First-principles data

Compound; Symmetry; Method; Remark; Result
Sr13Mn8O30; P-1, no. 2; r²SCAN+U; -; magnetic moment 0.00 μB/formula unit
K2HgF4; I4/mmm; r²SCAN+rVV10; -; net magnetic moment 0.00 μB per formula unit
HfTaCo6Al4; Pmm2, no. 25; r2SCAN; another spin order may be lower; magnetic moment 3.44 μB per formula unit
Al2WSiON4; P3m1, no. 156; r²SCAN+rVV10; -; magnetic moment 0.00 μB/formula unit